Computed values

CuZnHf4 in P4/mmm, No. 123 by SevenNet-0 (machine-learned potential) -> cell volume 116.1 Å³, number of atoms in the cell 6
Co2Se2BrCl in P-1, No. 2 by rVV10 (remark: doubtful: it relaxed to a cell whose proportions differ from the given one's by over 8%) -> cell volume (12 atoms) 243.0 Å³, volume per atom 20.25 Å³
Al4Te2SeS in P3m1 by PBE+D3(BJ) -> cell volume 212.4 Å³, number of formula units Z 1
Ge3SnSiC3 in Cm by PET-OMat-S+D3(BJ) (machine-learned potential) -> cell volume (16 atoms) 235.6 Å³
RuRhNi3Al5 in P4mm by PET-OMat-S (machine-learned potential) -> cell volume (Z = 1) 126.7 Å³
Cu5Ti in F-43m, No. 216 by DFT-LDA -> cell volume (Z = 4) 287.3 Å³
Pd2CaAs2 in I4/mmm, No. 139 by PET-OMat-S (machine-learned potential) -> cell volume 194.7 Å³, number of atoms in the cell 10
TaTl3S4 in I-43m, No. 217 by HSE06 hybrid DFT -> cell volume 475.2 Å³, number of atoms in the cell 16